Computed values

We ran r2SCAN on Tc3Co (space group P63/mmc, no. 194) and found that its unit cell volume is 105.2 Å³, its number of atoms in the cell is 8 and its volume per atom is 13.15 Å³.

We ran HSE06 on Ca2IrPt3 (space group R-3m) and found that its unit cell volume (hexagonal axes, Z = 3) is 330.7 Å³.

When ordered In0.5Ga0.5Bi (space group R-3m, no. 166) is calculated with PET-MAD-S 1.6 (machine-learned potential), the unit cell volume (hexagonal axes) is 340.6 Å³, the number of atoms in the cell is 12 and the volume per atom is 28.38 Å³.

We ran HSE06 on ordered Ba0.5Sr0.5AgGa3 (space group Amm2, no. 38) and found that its unit cell volume is 450.5 Å³, its number of atoms in the cell is 20 and its volume per atom is 22.52 Å³.

When Y6C2NO3 (space group C2/m) is calculated with BLYP, the unit cell volume is 374.9 Å³, the number of atoms in the cell is 24 and the volume per atom is 15.62 Å³.

We ran PBEsol on Be4Zn4S5Se3 (space group R3m) and found that its unit cell volume (hexagonal axes) is 851.5 Å³, its number of atoms in the cell is 48 and its volume per atom is 17.74 Å³.

When TaV5CN5 (space group P3m1, no. 156) is calculated with PET-OMAD-S (machine-learned potential), the unit cell volume (Z = 1) is 106.6 Å³.

We ran revTPSS on TiN and found that its unit cell volume (8 atoms) is 75.76 Å³.